{"compound": "IrSb2", "space_group": "#14", "method": "r²SCAN+rVV10", "net magnetic moment [μB per formula unit]": 0.00}
{"compound": "Co2NiSn", "space_group": "P4/mmm", "method": "PBEsol", "remark": "another spin order may be lower", "total magnetic moment per formula unit [μB]": 2.13}
{"compound": "AcPdBi2", "space_group": "#129", "method": "r2SCAN", "magnetic moment [μB per formula unit]": 0.00}
{"compound": "BaMnF5", "space_group": "#19", "method": "PBE+U", "total spin moment per formula unit [μB]": 4.00}